1. trigonal Lu3TeS2 [P-3m1]: r2SCAN+SOC volume of the unit cell 130.3 Å³, number of atoms in the cell 6
2. orthorhombic CsRb2BN2 [Cmcm]: r2SCAN+rVV10 volume of the unit cell (Z = 4) 555.4 Å³
3. rhombohedral Mg4IrPt2 [R-3m]: DFT-r2SCAN volume of the unit cell (hexagonal axes, 21 atoms) 359.7 Å³
4. rhombohedral V3Cr3Pd2 [R32]: DFT-r2SCAN (remark: doubtful) volume of the unit cell (hexagonal axes) 334.6 Å³, number of formula units Z 3
5. tetragonal UPd2Si2 [I4/mmm]: MS1 volume of the unit cell 163.9 Å³, number of formula units Z 2
6. HfSnSe4 [Cm]: PBE+D3(BJ) volume of the unit cell (12 atoms) 303.4 Å³
7. Ba2MgCa [Imm2]: DFT-PBEsol volume of the unit cell 322.5 Å³, number of atoms in the cell 8
8. orthorhombic NbGaSi [Cmcm]: r2SCAN+D4 volume of the unit cell 183.1 Å³, number of formula units Z 4, volume per atom 15.26 Å³
9. Lu4Se5S [Pm]: DFT-PBEsol volume of the unit cell 260.3 Å³, number of formula units Z 1
10. rhombohedral Sc3Bi2 [R-3m]: r2SCAN+rVV10 volume of the unit cell (hexagonal axes) 802.1 Å³, number of atoms in the cell 30
11. BaVO2H [P4/mmm]: DFT-r2SCAN volume of the unit cell 62.32 Å³, number of atoms in the cell 5
12. cubic Rb2TcCl6 [Fm-3m]: r2SCAN+rVV10 volume of the unit cell 960.8 Å³, number of formula units Z 4, volume per atom 26.69 Å³